Calculated properties

When a-Ga–Ge–Te (9 at.% Ga, 7 at.% Ge and 84 at.% Te) is calculated with r2SCAN+rVV10 (remark: a learned potential made the glass), the ρ is 5.56 g/cc.
We ran r²SCAN on MgCd4Hg3Se8 (P3m1) and found that its mass density is 6.151 g/cc, its mean nearest-neighbour distance is 2.648 Å, its cell length a is 4.339 Å, its c is 28.27 Å and its mean distance between the selenium site and the 4 closest atoms is 2.655 Å.